{"compound": "RbK2Au3P2 (rubidium potassium gold phosphide)", "space_group": "No. 166", "method": "r²SCAN+rVV10", "ab-plane hole mass [m_0]": 0.52, "hole effective mass along [001] [m_0]": 1.3}
{"compound": "calcium borohydride borate", "space_group": "No. 36", "system": "hole-type charge carriers", "method": "HSE06 + SOC", "thermoelectric power at 600 K and a carrier density of 1e+18 cm⁻³ [μV K⁻¹]": 715, "thermoelectric power at 600 K and a carrier density of 1e+19 cm⁻³ [μV K⁻¹]": 516, "thermoelectric power at 600 K and a carrier density of 1e+20 cm⁻³ [μV K⁻¹]": 319, "thermoelectric power at 600 K and a carrier density of 1e+21 cm⁻³ [μV K⁻¹]": 128}
{"compound": "Hf2Ag", "space_group": "I4/mmm", "method": "r²SCAN", "Hf phonon band center [1/cm]": 121, "Ag phonon band center [1/cm]": 94}
{"compound": "Ca2Pd2As (calcium palladium arsenide)", "space_group": "No. 71", "method": "r²SCAN", "computed band gap [eV]": 0.0}